DFT results

orthorhombic Mg$_3$CdO$_4$ in Cmmm, #65 (carriers: electrons) was studied in PBEsol, with the gap widened to HSE06's, where its optical dielectric constant ε$_∞$ with the gap opened to match HSE06 equals 3.5 and its static relative permittivity ε$_r$ with the bandgap opened to match HSE06 equals 14.1. monoclinic Mg$_5$CdS$_6$ in C2/m, #12 was studied in PBEsol, with the gap widened to HSE06's, where its optical dielectric constant ε$_∞$ with the gap opened to match HSE06 equals 5.3 and its static relative permittivity ε$_r$ with the bandgap opened to match HSE06 equals 17.4.